Computed values

| compound | space group | theory | remark | lattice thermal conductivity anisotropy ratio κ_max/κ_min at 300 K (BTE, r2SCAN) | minimum over directions of the lattice thermal conductivity κl at 300 K from r2SCAN Boltzmann transport [W m⁻¹ K⁻¹] | average lattice thermal conductivity at 300 K (r2SCAN+rVV10) [W m⁻¹ K⁻¹] |
|---|---|---|---|---|---|---|
| BaNpO₄ | Pbcm | Boltzmann equation in r2SCAN+rVV10 | without scattering by spins | 1.63 | 2.64 | 3.69 |